{"compound": "NaIn₂GaI₄", "space_group": "P2/m", "method": "DFT-r2SCAN", "minimum optical phonon frequency ω_min at the Γ point (imaginary modes negative) [1/cm]": 22.75, "ε_∞ (isotropic average)": 5.977, "long-wavelength refractive index n_∞ averaged over polarisation directions": 2.445}